HSE06 with spin-orbit coupling predicts that InBiS<sub>2</sub> (Pmc2<sub>1</sub>) has an offset of the lowest direct bandgap above the fundamental bandgap (HSE06 hybrid functional with spin–orbit interaction) of 0.08 eV and a HSE06 band gap reduction due to spin-orbit coupling of 0.47 eV.
r2SCAN gives NbHf<sub>5</sub> (P-62m) an ε<sub>2</sub> at 0.5 eV excluding the intraband (Drude) term of 47, an ε<sub>2</sub> at 0.75 eV excluding the intraband (Drude) term of 33, an ε<sub>2</sub> at 1 eV excluding the intraband (Drude) term of 35, an ε<sub>2</sub> at 1.25 eV excluding the intraband (Drude) term of 32, an ε<sub>2</sub> at 1.5 eV excluding the intraband (Drude) term of 33 and an ε<sub>2</sub> at 2 eV excluding the intraband (Drude) term of 30.
r2SCAN gives KLa2NbO6 (C2/m) a zz component of the K electric-field-gradient tensor in its principal axis system of 2.05 ×10²¹ V/m², a η<sub>Q</sub>(K) of 0.58, a size of the K NMR quadrupolar coupling C<sub>Q</sub> of 2.99 MHz, a highest ν<sub>NQR</sub>(K) of 1.58 MHz, a zz component of the Nb electric-field-gradient tensor in its principal axis system of 8.94 ×10²¹ V/m² and a η<sub>Q</sub>(Nb) of 0.04.
r2SCAN+rVV10 gives Cd<sub>2</sub>HgSe<sub>2</sub>S (Cmc2<sub>1</sub>) (temp. 300 K) a phonon thermal conductivity of 0.96 W/(m·K), a κ<sub>lat</sub> without phonon-isotope scattering of 0.96 W/(m·K), a lattice thermal conductivity at a grain size of 100 nm of 0.71 W/(m·K), a lattice component of thermal diffusivity of 0.67 mm²/s, a constant-volume volumetric heat capacity ρc_v of 1.44 MJ/(m³ K) and a heat-capacity-weighted anharmonic phonon linewidth as a percentage of frequency of 3.7.
r2SCANh gives CrOCl (Pmmn) a V/N of 16.4 Å³ per atom.
HSE06 gives Sc on Hf's site next to Ti on Hf's site in monoclinic HfO2 (P21/c) a pair binding energy (energy released on pairing) for E<sub>F</sub> at midgap of 0.11 eV, a pair binding energy (energy released on pairing) for E<sub>F</sub> at the CBM of -0.34 eV and a pair binding energy (energy released on pairing) for neutral defects of 0.08 eV.
rev-vdW-DF2 gives Hf<sub>2</sub>S<sub>2</sub>SeTe (Cm) (under an applied pressure of 1 GPa) a lattice parameter a of 13.71 angstrom, a unit-cell parameter b of 3.696 angstrom, a lattice parameter c of 6.390 angstrom, a ρ of 7.152 g/cm³ and a mean distance to the closest neighbouring atom of 2.606 angstrom.
r2SCAN+U gives FeBeSiO<sub>4</sub> (R-3) a calculated energy band gap of 2.92 eV.
optB86b-vdW predicts that MoTi<sub>3</sub>C<sub>2</sub>N<sub>2</sub> (P4mm) has a formation energy per atom of -1.22 eV/atom.
HSE06 gives PuSc<sub>2</sub>K<sub>3</sub>S<sub>6</sub> (C2/m) a calculated smallest direct gap of 2.52 eV.
r2SCAN+U predicts that rutile CoF<sub>2</sub> (remark: without LO-TO splitting) has a highest phonon wavenumber at q = 0 (without LO–TO splitting) of 516 cm-1.
r2SCAN predicts that PtMg<sub>2</sub> (I4/mcm) has a shear modulus of elasticity of 43.3 GPa, a Young's modulus E of 109 GPa, a Poisson coefficient of 0.26, a ρ of 7.21 g/cm³, a modulus of hydrostatic compression of 76.0 GPa and a universal anisotropy index (5G_V/G<sub>R</sub> + K<sub>V</sub>/K<sub>R</sub> − 6) of 1.2.
r2SCAN with HSE06 band edges gives a Mg vacancy (V<sub>Mg</sub>) in MgCa<sub>2</sub>O<sub>3</sub> (P-3m1) (defect formation energy minimized over growth conditions) a defect formation energy at the valence band maximum (q = +2) of 3.46 eV, a defect formation energy at the valence band maximum (q = -1) of 4.47 eV and a defect formation energy at the valence band maximum (q = -2) of 6.11 eV.
r2SCAN gives Hf5Ru4Pd (P4/mmm) a calculated energy band gap of 0.00 eV.
r2SCAN+rVV10 gives SnHgK<sub>2</sub>Te<sub>4</sub> (I-42m) a zz component of the Te electric-field-gradient tensor in its principal axis system of -44.9 ×10²¹ V/m² and a η<sub>Q</sub>(Te) of 0.98.
r2SCAN predicts that CaSc5Ga6 (C2/m) has an abs. cross section per particle volume (small sphere in water, 400–700 nm) of 13 μm²/μm³ and an abs. cross section per particle volume (small sphere in water, 700–1350 nm) of 4.5 μm²/μm³.
HSE06 with spin–orbit coupling predicts that IrSbSe (Pca21) has an intrinsic electron or hole concentration at 900 K of 1e+16 per cm³.
r2SCAN predicts that Fe<sub>4</sub>Ti<sub>3</sub>Si<sub>4</sub> (Immm) (remark: With all its spins parallel, the crystal lies 8.9 meV per spin above this order in r2SCAN, which is far less than in the model. So its spins don't follow the model, and none of these values can be relied on) has a T<sub>ord</sub> (mean field) of 891 K.
r2SCAN gives glaserite-type V<sub>2</sub>YK<sub>3</sub>O<sub>8</sub> a conduction-band effective mass parallel to the ab plane of 1.5 m0 and an electron effective mass along c of 3.7 m0.
HSE03 predicts that Rh2Ni3 (Immm) (-1% biaxial strain in the (100) plane) has a magnetic moment of 1.05 Bohr magnetons per atom.
r2SCAN+U gives BaNi<sub>3</sub>P<sub>4</sub>O<sub>14</sub> (P2<sub>1</sub>/c) a magnetic moment of 0.00 Bohr magnetons per atom.
r2SCAN+rVV10 gives cubic ZrMo<sub>2</sub>(111) deposited on cubic ZrO<sub>2</sub>(111) (remark: this method failed a lab check: work of separation) an interfacial work of separation of 2.00 J/m2.
r2SCAN gives CoCr<sub>2</sub>V<sub>8</sub> (C2/m) a wavelength of the dip in reflectivity of 450 nm and a reflectance at the dip minimum of 55 %.
HLE17 gives Au2AlGaSe4 (I-4) a directional harmonic mean hole mass ⟨1/m<sub>h</sub>*⟩⁻¹ of 0.235 m0 and a median photon energy hν for optical transitions of 4.478 eV.
r2SCAN predicts that CoBa<sub>3</sub>N<sub>3</sub> (P6<sub>3</sub>/m) has a largest magnetic moment from the spin density integrated over an atomic sphere of 1.99 μ_B.
r2SCAN+rVV10 gives the (100) surface of Cs2MgCl4 (Pnma) (ending in Cs over half a plane of Cl and Cs) a Cs surface-atom displacement along the outward normal, referenced to the slab center of -0.02 angstrom.
r2SCAN predicts that the (110) face of B2 MgSc (Pm-3m) (outermost layer MgSc, subsurface MgSc) has an average surface stress (f<sub>xx</sub> + f<sub>yy</sub>)/2 (positive in tension) of 0.4 N/m.
r2SCAN gives the (211) face of Rh<sub>2</sub>BeO<sub>4</sub> (Fd-3m) (remark: may be polar) a surface energy σ of 1.76 J/m2.
r2SCAN predicts that AlHf<sub>4</sub>P (I422) has a Hf 5d projected DOS at the Fermi level (states/eV per Hf atom) of 0.42, an Al 3p projected DOS at the Fermi level (states/eV per Al atom) of 0.13 and a P 3p projected DOS at the Fermi level (states/eV per P atom) of 0.037.
r2SCAN+U+rVV10 gives TlMnPuCl6 (P-31c) a m*<sub>DOS</sub> (electrons) of 11 m0, an effective DOS N<sub>c</sub> (T = 300 K) of 9.7e+20 per cm³, an E(next same-spin CB) − E(lowest CB) of 0.00 eV, an E<sub>CBM</sub>(opposite spin) − E<sub>CBM</sub> of 1.68 eV, a density of states effective mass of holes of 24 m0 and a hole effective density of states (Nv) at 300 K of 2.9e+21 per cm³.
HSE06 gives SnK<sub>2</sub>Te<sub>5</sub> (I4/mcm) a calculated energy band gap of 1.03 eV.
HSE06 predicts that a Pb interstitial (Pb<sub>i</sub>) in TiPbO<sub>3</sub> (C2/c) has an ε(4+/3+) − E<sub>v</sub> of 0.53 eV, an E<sub>c</sub> − ε(4+/3+) of 3.33 eV, an ε(3+/2+) − E<sub>v</sub> of 0.64 eV, an E<sub>c</sub> − ε(3+/2+) of 3.22 eV, an ε(2+/+) − E<sub>v</sub> of 2.39 eV and an E<sub>c</sub> − ε(2+/+) of 1.46 eV.